Simulation summary

Q: What does PET-OMat-S (machine-learned potential) give for a tin-on-arsenic substitution (site 1 of 2) in Ga5N2As2Sb (R3m) (substituted fraction x = 1/8)?
A: The ΔE_sub is 1.47 eV.

Q: What does optPBE-vdW give for a titanium-on-zirconium substitution in Au6ZrMg (C2/m) (substituted fraction x = 1/4)?
A: The ΔE_sub is 0.75 eV.

Task: estimate the SOGGA11 result for As substituting for S in AgCu2GaS4 (I-42m) (1 in 16) (remark: doubtful: it includes the strain energy of another functional's geometry).
Answer: ΔE_sub 0.79 eV

Q: What does DFT-PBEsol give for a rhenium-on-titanium substitution in Cr3Si-type PtTi3 (substituted fraction x = 1/24)?
A: The ΔE_sub is -0.17 eV.

Q: What does DFT-HSE06 give for a calcium-on-strontium substitution (next to 5 Ga and 2 Ge) in Ga3Sr4Ge (Pmm2) (substituted fraction x = 1/16)?
A: The ΔE_sub is -0.03 eV.

Q: What does BEEF-vdW give for a tin-on-antimony substitution (site 2 of 3) in ordered GaP0.25Sb0.75 (R3m) (substituted fraction x = 1/12) (remark: doubtful: it includes the strain energy of another functional's geometry)?
A: The ΔE_sub is 0.60 eV.

Q: What does PET-OMat-S (machine-learned potential) give for a bismuth-on-selenium substitution (8-fold site) in ZrSe2 (P4/nmm) (substituted fraction x = 1/16)?
A: The ΔE_sub is 2.37 eV.

Q: What does DFT-PBEsol give for In substituting for Tl in ScTlGeBr6 (P312) (1 in 6)?
A: The ΔE_sub is 0.42 eV.

Task: estimate the MACE-MPA-0 (machine-learned potential) result for a lead-on-aluminum substitution in AlCrZnS4 (Imma) (substituted fraction x = 1/4).
Answer: ΔE_sub 3.05 eV

Task: estimate the MACE-MPA-0 (machine-learned potential) result for a silicon-on-gallium substitution (site 4 of 4) in Ga9TiSc2 (P4/mmm) (substituted fraction x = 1/18).
Answer: ΔE_sub 0.42 eV

Task: estimate the DFT-r2SCAN result for a germanium-on-antimony substitution in InMg2SbN4 (Pmn21) (substituted fraction x = 1/4).
Answer: ΔE_sub 0.62 eV

Task: estimate the GAM result for a germanium-on-gallium substitution (next to 4 As) in ordered In0.5Ga0.5As0.75Sb0.25 (Pmm2) (substituted fraction x = 1/8) (remark: doubtful: the k-mesh, or the interpolation on it, may be too coarse).
Answer: ΔE_sub 0.74 eV

Task: estimate the BEEF-vdW result for an aluminum-on-zinc substitution (site 1 of 3) in ordered Mg1.5Zn1.5La (R3m) (substituted fraction x = 1/12) (remark: doubtful: it includes the strain energy of another functional's geometry).
Answer: ΔE_sub 0.24 eV

Q: What does DFT-PBEsol give for Cr substituting for Mn in Zr2VMnGe2 (P-4m2) (1 in 4) (remark: doubtful)?
A: The ΔE_sub is 0.21 eV.

Q: What does DFT-HSE06 give for O substituting for N in V4N2PAs (P-6m2) (1 in 8)?
A: The ΔE_sub is -0.43 eV.

Q: What does r²SCAN+SOC give for a rhenium-on-hafnium substitution in delta-HfN (substituted fraction x = 1/16) (remark: doubtful: it includes the strain energy of another functional's geometry)?
A: The ΔE_sub is 4.91 eV.

Task: estimate the DFT-HSE06 result for a germanium-on-tin substitution (site 2 of 3) in Sn8La2Mg (Cmmm) (substituted fraction x = 1/24).
Answer: ΔE_sub 0.28 eV

Q: What does DFT-PBEsol give for Ta substituting for Sn in Cu3Sn (P63/mmc) (1 in 6) (remark: doubtful)?
A: The ΔE_sub is 1.43 eV.

Task: estimate the DFT (LDA) result for a zinc-on-indium substitution (next to 4 As) in Ga3In3As5Sb (Pmm2) (substituted fraction x = 1/6) (remark: doubtful: it includes the strain energy of another functional's geometry).
Answer: ΔE_sub 0.63 eV

Task: estimate the PET-MAD-S 1.6 (machine-learned potential) result for a gallium-on-indium substitution (site 1 of 2) in ordered In0.75Al0.25As (Amm2) (substituted fraction x = 1/12).
Answer: ΔE_sub -0.07 eV

Q: What does PET-OMat-S (machine-learned potential) give for a germanium-on-carbon substitution (site 3 of 8) in Ti3Si5C8 (Pm) (substituted fraction x = 1/16)?
A: The ΔE_sub is 3.20 eV.

Task: estimate the DFT-PBEsol result for Rh substituting for Ir in La3IrO7 (Cmcm) (1 in 4).
Answer: ΔE_sub 0.20 eV

Task: estimate the r²SCAN+D3(BJ)-ATM result for a bismuth-on-copper substitution in Cu2CaO3 (Pmmn) (substituted fraction x = 1/16) (remark: doubtful).
Answer: ΔE_sub 0.43 eV

Q: What does r²SCAN+D4 give for a strontium-on-sodium substitution in Cu3Na2KP2 (R-3m) (substituted fraction x = 1/8) (remark: doubtful: it includes the strain energy of another functional's geometry)?
A: The ΔE_sub is -0.41 eV.